Simulation summary

LiLa2SbO6 (P21/c) / r2SCAN / conventional cell volume (Z = 2) 257.4 Å³
In2AlAs2Sb (Cm) / r2SCAN / volume of the conventional unit cell 341.8 Å³ / number of atoms in the cell 12
monoclinic Ag8Cd3Ge4MnSe8Te8 (C2) / r2SCAN+rVV10 / volume of the conventional unit cell (Z = 2) 1819 Å³
monoclinic CsO3S2 (C2) / r2SCAN+rVV10 / unit cell volume 524.2 Å³ / number of atoms in the cell 24
monoclinic CaIr5Si3 (P21/m) / r2SCAN / conventional cell volume (Z = 2) 273.8 Å³
hexagonal Cu2GaO4V (P-6m2) / r2SCAN / volume of the conventional unit cell 174.8 Å³ / number of formula units Z 2
orthorhombic Ag3Bi (Pmmn) / MACE-MPA-0 (machine-learned potential) / volume of the unit cell (8 atoms) 171.6 Å³
monoclinic CrMo4Ta (P2/m) / PET-OMat-S (machine-learned potential) / cell volume (6 atoms) 93.04 Å³